Calculated properties

Within r2SCAN meta-GGA, Fe3MnTa2 (space group No. 194) is found to have a unit-cell volume (12 atoms) of 162.1 Å³.
Al3AsSb2 (space group No. 119) was studied in PBE+D3, where its cell volume V (Z = 2) equals 330.0 Å³.